Computed values

r2SCAN+U predicts that La4Ni3O8 (I4/mmm) has a unit cell volume of 415.8 Å³ and a number of atoms in the cell of 30.
r²SCAN gives MoCu3RuNi3 (Amm2) a unit cell volume of 385.6 Å³ and a number of formula units Z of 4.
LDA predicts that PbGe2Si5 (R3m) has a unit cell volume (hexagonal axes, Z = 3) of 525.8 Å³.
r2SCAN+D3(BJ) predicts that Kr (Im-3m) (remark: doubtful: two programs disagree under rVV10) has a unit cell volume (2 atoms) of 94.98 Å³ and a volume per atom of 47.49 Å³.
r²SCAN predicts that La2YTi (Pmmm) has a unit cell volume (4 atoms) of 121.2 Å³.
PET-OMAD-S (machine-learned potential) predicts that ordered Ta0.5Nb0.5Ru3 (P4/mmm) has a unit cell volume (8 atoms) of 114.2 Å³.
r2SCAN+rVV10 predicts that KBiSn2F8 (P2/m) has a unit cell volume of 193.9 Å³ and a number of atoms in the cell of 12.
GFN1-xTB (tight binding) predicts that InGaAl4P2As4 (Cm) has a unit cell volume of 536.8 Å³ and a number of atoms in the cell of 24.
MEAM (force field) predicts that hcp iron (P6_3/mmc) has a unit cell volume of 23.52 Å³ and a number of atoms in the cell of 2.
PBEsol gives Li2Pb5 (P4/mbm) a unit cell volume (Z = 2) of 365.1 Å³ and a volume per atom of 26.08 Å³.
optB88-vdW predicts that zirconium tetrachloride (P2/c) has a unit cell volume of 269.1 Å³, a number of formula units Z of 2 and a volume per atom of 26.91 Å³.
r2SCAN+rVV10 predicts that Na2AgSb (Cmcm) has a unit cell volume of 410.7 Å³ and a number of formula units Z of 4.